Crystal	Space group	Method	Remark	Result
Co(IO3)3	R-3	r²SCAN+rVV10	-	net magnetic moment 0.00 μB per formula unit
BaPbRu$_2$O$_6$	Imm2, No. 44	LDA	another spin order may be lower	magnetic moment 2.24 μB/formula unit
Cr3Ir	Pm-3n	r²SCAN+rVV10	in its own antiferromagnetic order	net magnetisation 0.00 μB per formula unit
CaLaAu$_2$Ge$_2$	P-3m1, No. 164	r2SCAN	-	magnetic moment per formula unit 0.00 μB